crystal & space group & functional & remark & result \\
\hline
Pd₉HfLa₂ & P4/mmm, #123 & r2SCAN & - & unit cell volume (12 atoms) 211.0 Å³; volume per atom 17.58 Å³ \\
MoAl2 & Fm-3m & r2SCAN & doubtful & unit cell volume (12 atoms) 226.1 Å³ \\
calcium scandium oxide & Fd3̄m, #227 & PBEsol & - & volume of the unit cell (Z = 8) 734.1 Å³ \\
NiTaCs₂Se₄ & C2/c, #15 & r2SCAN+rVV10 & - & cell volume 1045 Å³; number of atoms in the cell 32; volume per atom 32.67 Å³ \\
ScYCS & P6₃mc, #186 & r2SCAN & - & unit cell volume (8 atoms) 138.1 Å³; volume per atom 17.26 Å³ \\
Li2MoCl4 & P4/mcc & r2SCAN+U+rVV10 & - & unit-cell volume (14 atoms) 318.6 Å³; volume per atom 22.76 Å³ \\
Mg₂BaP₂ & P3̄m1, #164 & LDA & - & cell volume V (5 atoms) 120.8 Å³ \\
MgGa2Se2Te2 & C2 & PET-OMat-S+D3(BJ) (machine-learned potential) & - & conventional cell volume (14 atoms) 393.2 Å³; volume per atom 28.08 Å³ \\
tavorite FeSO₄F & C2/c, #15 & PBEsol & not the ground state & cell volume 337.6 Å³; number of atoms in the cell 28 \\
RuY₃O₇ & C222₁, #20 & r2SCAN & - & unit-cell volume 568.0 Å³; number of atoms in the cell 44; volume per atom 12.91 Å³ \\
Zr5Sn3 & P63/mcm & r2SCAN+D4 & - & cell volume V (Z = 2) 362.2 Å³ \\
PdNi₃Ge₄ & Pm, #6 & SevenNet-0 (machine-learned potential) & - & cell volume 115.1 Å³; number of formula units Z 1 \\
TiZr₂N₄ & R3̄m, #166 & r2SCAN+rVV10 & - & conventional cell volume (hexagonal axes, 21 atoms) 242.6 Å³; volume per atom 11.55 Å³ \\
Tl₃CuSb₂Te₂ & P4̄m2, #115 & HSE06 & - & conventional cell volume 274.6 Å³; number of formula units Z 1 \\
InGeBr₃ & R3̄, #148 & optB86b-vdW & - & cell volume V (hexagonal axes) 990.6 Å³; number of atoms in the cell 30; volume per atom 33.02 Å³ \\
ordered Mg₀.₄Cd₀.₂Zn₀.₄Te & I4̄m2, #119 & MS-PBEl & - & unit-cell volume (20 atoms) 648.5 Å³ \\